First-principles data

When the (10-2) surface of Na3AlS3 (space group P21/c) (ending in Na over Na and 2 S) is calculated with r²SCAN, the surface energy is 0.41 J/m². When CaHf2P3(10-12) surface (space group P-3m1, No. 164) is calculated with r²SCAN, the surface energy is 0.79 J/m². We ran r²SCAN on PaSc3Ir4Sb4(210) surface (space group P-43m, No. 215) and found that its surface energy is 1.36 J/m². We ran r²SCAN on Pt5Al2O4(01-11) surface (space group P3m1, No. 156) and found that its surface energy is 1.63 J/m². We ran r²SCAN on the (013) surface of TiMoB2 (space group Amm2) and found that its surface energy is 3.61 J/m². We ran r²SCAN on the (100) surface of B2 FeCo (space group Pm-3m) and found that its surface energy is 2.97 J/m². We ran r²SCAN on FeIrAl2(112) surface (space group I4/mmm, No. 139) and found that its surface energy is 1.94 J/m². We ran r²SCAN on the (010) surface of ZrFe6Ga6 (space group Immm) and found that its surface energy is 1.74 J/m².